DFT results

Crystal, Space group, Case, Functional, Remark, Energy of formation for net charge +1 with the electron chemical potential at the VBM [eV], Energy of formation for net charge 0 with the electron chemical potential at the VBM [eV], Energy of formation for net charge -1 with the electron chemical potential at the VBM [eV]
cubic ordered Cd0.25Zn0.75S, "P-43m, cubic", "lithium on the zinc site, in the growth limit that most favours this defect", r2SCAN with HSE06 band edges, further charges may be stable, 1.38, 1.21, 1.47